First-principles data

According to r²SCAN, trigonal ordered Hf0.5Zr1.5C (space group P-3m1) has a current spin polarization P (majority minus minority) of 0.00 %, a smallest principal value of the plasma frequency tensor of 2.03 eV, an ωp (maximum over directions) of 3.10 eV, an electron mean free path–resistivity product λρ_0 of 21.0 10⁻¹⁶ Ω m², a ρ × λ (best axis) of 18.2 10⁻¹⁶ Ω m² and a (ρλ)_max (worst axis) of 30.1 10⁻¹⁶ Ω m².
At the r²SCAN level, cubic CsBiO3 (space group Pm-3m) shows a current spin polarization P (majority minus minority) of 1 %, a smallest principal value of the plasma frequency tensor of 2.32 eV, an ωp (maximum over directions) of 2.32 eV, an electron mean free path–resistivity product λρ_0 of 32.5 10⁻¹⁶ Ω m², a ρ × λ (best axis) of 32.5 10⁻¹⁶ Ω m² and a (ρλ)_max (worst axis) of 32.5 10⁻¹⁶ Ω m².
At the r²SCAN level, tetragonal Ti4Pd5Sb5 (space group I-4) shows a current spin polarization P (majority minus minority) of 0.00 %, a smallest principal value of the plasma frequency tensor of 1.16 eV, an ωp (maximum over directions) of 1.59 eV, an electron mean free path–resistivity product λρ_0 of 45.1 10⁻¹⁶ Ω m², a ρ × λ (best axis) of 31.5 10⁻¹⁶ Ω m² and a (ρλ)_max (worst axis) of 57.7 10⁻¹⁶ Ω m².
According to r²SCAN, Pd5B3 (space group I4/mcm) has a current spin polarization P (majority minus minority) of 0.00 %, a smallest principal value of the plasma frequency tensor of 3.21 eV, an ωp (maximum over directions) of 3.54 eV, an electron mean free path–resistivity product λρ_0 of 16.4 10⁻¹⁶ Ω m², a ρ × λ (best axis) of 15.6 10⁻¹⁶ Ω m² and a (ρλ)_max (worst axis) of 18.3 10⁻¹⁶ Ω m².
According to r²SCAN, trigonal Ca2Y (space group P-3m1) has a current spin polarization P (majority minus minority) of 0.00 %, a smallest principal value of the plasma frequency tensor of 2.22 eV, an ωp (maximum over directions) of 2.31 eV, an electron mean free path–resistivity product λρ_0 of 26.3 10⁻¹⁶ Ω m², a ρ × λ (best axis) of 21.5 10⁻¹⁶ Ω m² and a (ρλ)_max (worst axis) of 29.5 10⁻¹⁶ Ω m².
At the r2SCAN+rVV10 level, InSn2Te3 (space group P-3m1) shows a current spin polarization P (majority minus minority) of 0.00 %, a vF (rms) of 7.28 10⁵ m/s, a smallest principal value of the plasma frequency tensor of 3.67 eV, an electron mean free path–resistivity product λρ_0 of 26.2 10⁻¹⁶ Ω m², a ρ × λ (best axis) of 23.2 10⁻¹⁶ Ω m² and a (ρλ)_max (worst axis) of 27.9 10⁻¹⁶ Ω m².